Computed values

zinc oxide, interstitial vanadium diffusion, triply positive, unpaired electrons: 2 by RPA+ on HSE06's orbitals (remark: In r2SCAN a form with the displaced host atom further from the guest, or the host further rearranged, lies up to 0.3 eV below the lowest compact form; this method missed its lab check) → E$_{mig}$ for diffusion in three dimensions 1.33 eV
lithium fluoride, v$_\text{Li}$ migration, singly negative by RPA+ on HSE06's orbitals → migration energy for a nearest-neighbour jump of 2.82 Å 0.68 eV
cubic ordered Hg$_{0.25}$Cd$_{0.75}$Te (No. 215), interstitial cadmium (Cd$_\text{i}$) diffusion, ion charge: 2, path: the easiest by HSE06 on a learned potential's paths → migration barrier 0.65 eV
bixbyite indium oxide, interstitial antimony (Sb$_\text{i}$) diffusion, triply positive by DFT-r2SCAN (remark: In r2SCAN a form with the displaced host atom further from the guest, or the host further rearranged, lies up to 0.4 eV below the lowest compact form) → barrier to long-range migration in three dimensions 1.33 eV
tetragonal Ba$_{5}$Sb$_{3}$F (No. 140), interstitial barium (Ba$_\text{i}$) diffusion, ion charge: 2, path: the easiest by r2SCAN+rVV10 on a learned potential's paths → migration barrier 0.22 eV
zinc telluride, interstitial lanthanum (La$_\text{i}$) diffusion, triply positive by RPA+ on r2SCAN's orbitals (remark: The r2SCAN search in the smaller supercell gave a path whose top lies 0.3 eV above this path's highest saddle in that same cell; this method missed its lab check) → E$_{mig}$ for diffusion in three dimensions 0.58 eV
tetragonal tin monoxide, interstitial germanium (Ge$_\text{i}$) diffusion, net charge 0 by DFT-r2SCAN → E$_{m}$ in the (0 0 1) plane 0.59 eV, 3D migration energy E$_{m}$ (upper bound) 1.57 eV
Cu (Fm-3m), O migration by the interstitial mechanism, fcc by DFT-r2SCAN → barrier to long-range migration in three dimensions 0.59 eV
GaP, Si migration by the interstitial mechanism, zinc-blende, charge 0 by RPA+ on HSE06's orbitals → E$_{mig}$ for diffusion in three dimensions 1.02 eV
β-silicon nitride, interstitial tin (Sn$_\text{i}$) diffusion, doubly positive by RPA+ on r2SCAN's orbitals (remark: this method missed its lab check) → E$_{m}$ along [0 0 1] 0.08 eV
bulk 2H-tungsten diselenide, interstitial zinc (Zn$_\text{i}$) diffusion, net charge 0 by DFT-r2SCAN → E$_{m}$ in the (0 0 1) plane 1.10 eV, 3D migration energy E$_{m}$ (upper bound) 3.77 eV
ordered ferroelectric Hf$_{0.5}$Zr$_{0.5}$O$_{2}$, interstitial lithium (Li$_\text{i}$) diffusion, singly positive by RPA+ on HSE06's orbitals (remark: this method missed its lab check) → E$_{m}$ along [1 0 0] 1.19 eV
hexagonal boron nitride, interstitial silver (Ag$_\text{i}$) diffusion, singly positive by RPA+ on r2SCAN's orbitals (remark: In this method r2SCAN's two structures are level within 0.03 eV, so they probably aren't its own minimum and saddle, and its own barrier may be higher; this method missed its lab check) → E$_{m}$ in the (0 0 1) plane 0.02 eV
rutile titanium dioxide, germanium–vacancy pair moving on the titanium sublattice, net charge -4 by DFT-r2SCAN (remark: this method missed its lab check) → E$_{m}$ along [0 0 1] 1.68 eV
monoclinic hafnium oxide, interstitial cobalt (Co$_\text{i}$) diffusion, net charge 0, unpaired electrons: 1 by CCSD(T) embedded in RPA+ (remark: The program warned of embedding_open_shell_cut and embedding_orbital_count_uncertain; this method missed its lab check) → E$_{m}$ in the (1 0 0) plane 2.10 eV
ZrO2 (P21/c), N migration by the vacancy mechanism, monoclinic, on O's site, paired with a vacancy of O, charge +1 by DFT-r2SCAN → E$_{m}$ in the (1 0 0) plane 2.10 eV, highest transition state energy for dopant hopping 2.02 eV, 3D migration energy E$_{m}$ (upper bound) 2.20 eV
BeO, Cl migration by the interstitial mechanism, wurtzite, charge +1 by DFT-HSE06 (remark: this method missed its lab check) → E$_{m}$ in the (0 0 1) plane 2.06 eV
SiO2, As migration by the interstitial mechanism, α-quartz, charge +1 by CCSD(T) embedded in RPA+ (remark: This record's closed shell isn't the defect's lowest state; In HSE06 the form with 2 unpaired electrons is 0.06 eV lower, and its own barrier is 0.20 eV; The lowest form's or the saddle's largest moves, in the smaller cell and then in HSE06, add up to over 0.8 Å, so HSE06's value is less sure; r2SCAN's value in the smaller cell, where this and the later corrections are taken, differs from the larger cell's by 0.29 eV; In earlier runs, with structures that HSE06 relaxed itself, its barrier was 0.55 eV, so r2SCAN's may not suit this or the later methods; this method missed its lab check) → E$_{m}$ along [0 0 1] 0.37 eV
monoclinic Sr$_{5}$P$_{8}$ (No. 12), v$_\text{Sr}$ migration, ion charge: 2, path: the easiest by r2SCAN+rVV10 on a learned potential's paths → migration barrier 1.54 eV
zircon-type ZrSiO$_{4}$, interstitial cobalt (Co$_\text{i}$) diffusion, triply positive by DFT-HSE06 (remark: At the highest saddle the closed shell isn't the lowest electronic state; If the spin changes on the way, to 4 unpaired electrons, the barrier in r2SCAN could be as low as 1.07 eV; If the spin changes on the way, to 4 unpaired electrons, the barrier in HSE06 could be as low as 0.86 eV; If the spin changes on the way, to 2 unpaired electrons, the barrier in r2SCAN in the smaller cell could be as low as 1.23 eV) → E$_{m}$ along [0 0 1] 2.00 eV
antiperovskite manganese copper nitride (No. 221), v$_\text{Mn}$ migration, path: the easiest by r2SCAN on a learned potential's paths → migration barrier 0.97 eV
bixbyite yttrium oxide, interstitial nitrogen (N$_\text{i}$) diffusion, triply negative by DFT-HSE06 (remark: In r2SCAN a form with the displaced host atom further from the guest, or the host further rearranged, lies up to 0.3 eV below the lowest compact form) → barrier to long-range migration in three dimensions 2.13 eV
GaSb, Cr migration by the interstitial mechanism, zinc-blende, charge +1, unpaired electrons: 5 by RPA+ on HSE06's orbitals → E$_{mig}$ for diffusion in three dimensions 0.38 eV
monoclinic RuZnO$_{4}$ (No. 13), interstitial zinc (Zn$_\text{i}$) diffusion, ion charge: 2, path: the easiest by r2SCAN on a learned potential's paths → migration barrier 0.55 eV